First-principles data

formula	space group	method	result	observed
tetragonal Au3AgLa2Si4	P-4m2	DFT-r2SCAN	hull distance 38 meV per atom; cohesive energy Ec 4.58 eV atom⁻¹; D(EF) 0.28 per eV per atom; bare electronic specific heat coefficient γ 6.7 mJ/(mol K²); mass per unit volume 9.14 g/cm^3; formation energy E_f calculated with spin–orbit coupling (SOC) -0.640 eV atom⁻¹	-
hexagonal Ni7Sc3B2	P6_3/mmc	DFT-r2SCAN	hull distance 0.0 meV per atom; cohesive energy Ec 5.30 eV atom⁻¹; D(EF) 0.48 per eV per atom; bare electronic specific heat coefficient γ 13.6 mJ/(mol K²); mass per unit volume 6.59 g/cm^3	-
orthorhombic Cu5Ni5La2	Pmmm	DFT-r2SCAN	hull distance 0.0 meV per atom; cohesive energy Ec 4.43 eV atom⁻¹; D(EF) 0.38 per eV per atom; bare electronic specific heat coefficient γ 10.7 mJ/(mol K²); mass per unit volume 8.46 g/cm^3	-
monoclinic BiLa4AsSe2	P2/m	r2SCAN+rVV10	hull distance 36 meV per atom; cohesive energy Ec 5.41 eV atom⁻¹; D(EF) 0.42 per eV per atom; bare electronic specific heat coefficient γ 8.00 mJ/(mol K²); mass per unit volume 6.79 g/cm^3; formation energy E_f calculated with spin–orbit coupling (SOC) -1.917 eV atom⁻¹	-
tetragonal Zn9PdRu2	P4/mmm	DFT-r2SCAN	hull distance 25 meV per atom; cohesive energy Ec 2.71 eV atom⁻¹; D(EF) 0.50 per eV per atom; bare electronic specific heat coefficient γ 14.3 mJ/(mol K²); mass per unit volume 9.16 g/cm^3	-
orthorhombic Ag2Sc3C	Cmmm	DFT-r2SCAN	hull distance 72 meV per atom; cohesive energy Ec 4.60 eV atom⁻¹; D(EF) 0.75 per eV per atom; bare electronic specific heat coefficient γ 10.68 mJ/(mol K²); mass per unit volume 5.60 g/cm^3	-
BaMg3Rh2	P6/mmm	DFT-r2SCAN	hull distance 115 meV per atom; cohesive energy Ec 3.28 eV atom⁻¹; D(EF) 0.40 per eV per atom; bare electronic specific heat coefficient γ 5.64 mJ/(mol K²); mass per unit volume 5.22 g/cm^3	-
orthorhombic FeEuCsO3	Cmcm	r2SCAN+U	hull distance 116 meV per atom; D(EF) 0.42 per eV per atom; bare electronic specific heat coefficient γ 5.88 mJ/(mol K²); mass per unit volume 5.46 g/cm^3	-
orthorhombic AlAuAg14	Amm2	DFT-r2SCAN	hull distance 26 meV per atom; cohesive energy Ec 2.98 eV atom⁻¹; D(EF) 0.25 per eV per atom; bare electronic specific heat coefficient γ 9.3 mJ/(mol K²); mass per unit volume 10.5 g/cm^3; formation energy E_f calculated with spin–orbit coupling (SOC) -0.028 eV atom⁻¹	-
cubic ZnRhNiFe	F-43m	DFT-r2SCAN	hull distance 26 meV per atom; cohesive energy Ec 4.32 eV atom⁻¹; D(EF) 0.75 per eV per atom; bare electronic specific heat coefficient γ 7.12 mJ/(mol K²); mass per unit volume 9.38 g/cm^3	-
orthorhombic ZnMg3Ba4	Pmm2	DFT-r2SCAN	hull distance 79 meV per atom; cohesive energy Ec 1.88 eV atom⁻¹; D(EF) 0.87 per eV per atom; bare electronic specific heat coefficient γ 16.40 mJ/(mol K²); mass per unit volume 3.31 g/cm^3	-
cubic AgPtYLa	F-43m	DFT-r2SCAN	hull distance 96 meV per atom; cohesive energy Ec 4.88 eV atom⁻¹; D(EF) 0.67 per eV per atom; bare electronic specific heat coefficient γ 6.32 mJ/(mol K²); mass per unit volume 9.14 g/cm^3; formation energy E_f calculated with spin–orbit coupling (SOC) -0.714 eV atom⁻¹	-
tetragonal BiRuAsO	P4/nmm	DFT-r2SCAN	hull distance 125 meV per atom; cohesive energy Ec 4.15 eV atom⁻¹; D(EF) 0.31 per eV per atom; bare electronic specific heat coefficient γ 2.96 mJ/(mol K²); mass per unit volume 9.47 g/cm^3; formation energy E_f calculated with spin–orbit coupling (SOC) -0.477 eV atom⁻¹	-
Ru5Zn2B4	Pbam	DFT-r2SCAN	hull distance 43 meV per atom; cohesive energy Ec 5.64 eV atom⁻¹; D(EF) 0.37 per eV per atom; bare electronic specific heat coefficient γ 9.7 mJ/(mol K²); mass per unit volume 9.37 g/cm^3	-
rhombohedral Sn2HgCa4	R-3m	DFT-r2SCAN	hull distance 8 meV per atom; cohesive energy Ec 2.93 eV atom⁻¹; D(EF) 0.02 per eV per atom; bare electronic specific heat coefficient γ 0.35 mJ/(mol K²); mass per unit volume 4.53 g/cm^3; formation energy E_f calculated with spin–orbit coupling (SOC) -0.747 eV atom⁻¹	-
monoclinic Zn4CuBa	C2/m	DFT-r2SCAN	hull distance 78 meV per atom; cohesive energy Ec 2.12 eV atom⁻¹; D(EF) 0.44 per eV per atom; bare electronic specific heat coefficient γ 6.24 mJ/(mol K²); mass per unit volume 6.29 g/cm^3	-
tetragonal InNi5BaP2	P4/mmm	DFT-r2SCAN	hull distance 11 meV per atom; cohesive energy Ec 4.42 eV atom⁻¹; D(EF) 0.59 per eV per atom; bare electronic specific heat coefficient γ 12.60 mJ/(mol K²); mass per unit volume 7.08 g/cm^3	-
hexagonal Sc4CuC2Bi	P-6m2	DFT-r2SCAN	hull distance 85 meV per atom; cohesive energy Ec 5.25 eV atom⁻¹; D(EF) 0.35 per eV per atom; bare electronic specific heat coefficient γ 6.64 mJ/(mol K²); mass per unit volume 5.69 g/cm^3; formation energy E_f calculated with spin–orbit coupling (SOC) -0.554 eV atom⁻¹	-
monoclinic RhTi2Ge2	C2/m	DFT-r2SCAN	hull distance 95 meV per atom; cohesive energy Ec 5.18 eV atom⁻¹; D(EF) 0.69 per eV per atom; bare electronic specific heat coefficient γ 8.10 mJ/(mol K²); mass per unit volume 7.25 g/cm^3	-
orthorhombic Zn9Ir4Y11	Cmmm	DFT-r2SCAN	hull distance 64 meV per atom; cohesive energy Ec 4.18 eV atom⁻¹; D(EF) 0.51 per eV per atom; bare electronic specific heat coefficient γ 29.0 mJ/(mol K²); mass per unit volume 7.47 g/cm^3; formation energy E_f calculated with spin–orbit coupling (SOC) -0.546 eV atom⁻¹	-
orthorhombic PtRhCo4	Cmcm	DFT-r2SCAN	hull distance 41 meV per atom; cohesive energy Ec 5.05 eV atom⁻¹; D(EF) 0.71 per eV per atom; bare electronic specific heat coefficient γ 10.02 mJ/(mol K²); mass per unit volume 11.92 g/cm^3; formation energy E_f calculated with spin–orbit coupling (SOC) -0.043 eV atom⁻¹	-
tetragonal Ga3Cu4Y2Si	P-4m2	DFT-r2SCAN	hull distance 44 meV per atom; cohesive energy Ec 4.18 eV atom⁻¹; D(EF) 0.40 per eV per atom; bare electronic specific heat coefficient γ 9.5 mJ/(mol K²); mass per unit volume 6.74 g/cm^3	-
orthorhombic Ag2YF6	Immm	DFT-r2SCAN	hull distance 47 meV per atom; cohesive energy Ec 4.33 eV atom⁻¹; D(EF) 0.21 per eV per atom; bare electronic specific heat coefficient γ 4.50 mJ/(mol K²); mass per unit volume 5.60 g/cm^3	-
orthorhombic silver telluride (Ag2Te)	Pmmn	DFT-r2SCAN	hull distance 15 meV per atom; cohesive energy Ec 2.76 eV atom⁻¹; D(EF) 0.006 per eV per atom; bare electronic specific heat coefficient γ 0.045 mJ/(mol K²); mass per unit volume 7.78 g/cm^3; formation energy E_f calculated with spin–orbit coupling (SOC) -0.081 eV atom⁻¹	Ag2Te (P21/c): cohesive energy = 2.82 eV per atom (heats of formation), formation enthalpy = -37.2 kJ/mol (298 K); Ag2Te (hessite, P21/c): density = 8.5 g/cm³